formula	space group	case	method	remark	result
Si1−xGex (x = 0.5)	Fd-3m	random solid solution	DFT (r2SCAN)	-	mean separation between nearest-neighbor silicon atoms 2.37 angstrom; average Si–Ge bond length 2.40 angstrom; mean separation between nearest-neighbor germanium atoms 2.44 angstrom
La2Ni3P4	P-4m2	-	DFT (r2SCAN)	-	ε1 at 633 nm 4.5; absorptive part ε2 of the complex permittivity for 633 nm light 16
Ba3SrNb2O9	P-3m1	Na_Ba defect (12-fold site), 1 out of 9	mBEEF	-	total magnetic moment per cell 1 μB; maximum local spin moment 0.135 μB
K3YU2O9	P-3m1	-	r²SCAN+SOC	-	Eg (r2SCAN+SOC) 1.86 eV
Mg4ZrN4	P-1	calculated at 600 K	DFT (r2SCAN)	-	frequency ω at which the normalized cumulative κL reaches 50% 69 cm⁻¹; frequency ω at which the normalized cumulative κL reaches 90% 228 cm⁻¹
In3AlSb4	I-42m	In_Al defect, under the most favorable growth conditions for the defect	r²SCAN+rVV10 with HSE06 band edges	-	formation energy in the 0 charge state with the Fermi level at the valence band maximum 0.01 eV
Hf5TiIn4	P4/mmm	-	DFT (r2SCAN)	-	density of states at the Fermi level with spin-orbit coupling 0.74 per eV per atom
TaNb9	P4/mmm	-	MS-B86bl	-	D(E) averaged from about 0.2 eV below to about 0.2 eV above EF 1.587 states/eV per atom
CeNiGa2	Cmmm	-	DFT (r2SCAN)	not an altermagnet	transport spin polarization for the optimal current direction 0.00 %; largest altermagnetic splitting between spin-up and spin-down bands 0.00 eV; avg. altermagnetic splitting ΔE_avg 0.000 eV
Cu5F8	C2/m	-	DFT (r2SCAN)	has imaginary modes; without LO-TO splitting	highest Γ-point phonon frequency 456 cm⁻¹
BaCu2O3	Cmmm	-	DFT (r2SCAN)	-	C11 230 GPa; C12 116 GPa; C13 39.8 GPa; C22 263 GPa; C23 47.5 GPa; C33 104 GPa
Nb9O21(PO4)	C2	-	DFT (r2SCAN)	-	C11 319 GPa; C12 117 GPa; C13 55.1 GPa; C22 315 GPa; C23 116 GPa; C33 317 GPa